crystal & symmetry & method & interband part of Im ε(ω) at a photon energy of 0.5 eV & interband part of Im ε(ω) at a photon energy of 0.75 eV & interband part of Im ε(ω) at a photon energy of 1 eV & interband part of Im ε(ω) at a photon energy of 1.25 eV & interband part of Im ε(ω) at a photon energy of 1.5 eV & interband part of Im ε(ω) at a photon energy of 2 eV \\
\hline
cubic Rh7 Te1 & Fm$\bar{3}$m & r2SCAN & 103 & 95 & 66 & 57 & 55 & 35 \\